First-principles data

With r2SCAN+rVV10, we obtain for K2Be2TeS4 (C2/m) a formation energy of -1.0 eV/atom.
With vdW-DF-cx, we obtain for AgNbO3 (P4mm, #99) a formation energy of -1.9 eV/atom.
Calculations on Hf3NbB8 (P6/mmm, #191) with RPBE (remark: doubtful: it includes the strain energy of another functional's geometry) yield a formation energy of -1.0 eV/atom.
Calculations on Li3Pt2 (R-3m, #166) with DFT-r2SCAN yield a formation energy of -0.5 eV/atom.